formula; space group; functional; remark; result
rhombohedral RbBrF₂; R3̄m; DFT (r2SCAN); elastically unstable; calculated density 3.13 g/cm³
monoclinic In₃SiCN₃; Pm; DFT (r2SCAN); -; "calculated density 6.343 g/cm³; average nearest-neighbor distance ⟨dNN⟩ 1.971 Å; lattice parameter a 5.561 Å; unit cell dimension b 3.368 Å; length of lattice vector c 5.962 Å; β angle of the conventional unit cell 90.58 °"
TiMo2N4; Pnnm; DFT (r2SCAN); -; "calculated density 6.70 g/cm³; formation energy ΔEcp relative to the most competing phases -92 meV per atom; cohesive energy Ec 6.05 eV atom⁻¹; total density of states (TDOS) at EF 0.04 per eV per atom"
melt-quenched amorphous silicon-arsenic-selenium (45 at.% Si, 6 at.% As and 49 at.% Se); -; r2SCAN+rVV10; a learned potential made the glass; mass density (ρ) 3.32 g/cm³
BaCo2NbN3; Cc; DFT (r2SCAN); -; "calculated density 6.32 g/cm³; formation energy ΔEcp relative to the most competing phases 164 meV per atom; cohesive energy Ec 5.21 eV atom⁻¹"
melt-quenched amorphous Al₁₅.₆Si₁₁.₇Y₁₁.₇O₅₃.₆N₇.₃; -; r2SCAN+rVV10; a learned potential made the glass; mass density (ρ) 3.62 g/cm³
chalcopyrite-type LiPN₂; -; DFT (r2SCAN); -; "calculated density 2.95 g/cm³; formation energy ΔEcp relative to the most competing phases -212 meV per atom; cohesive energy Ec 4.60 eV atom⁻¹"
orthorhombic Ba₂BeSiO₂N₂; Pmna; r2SCAN+rVV10; -; "calculated density 5.52 g/cm³; formation energy ΔEcp relative to the most competing phases 11 meV per atom; cohesive energy Ec 5.76 eV atom⁻¹"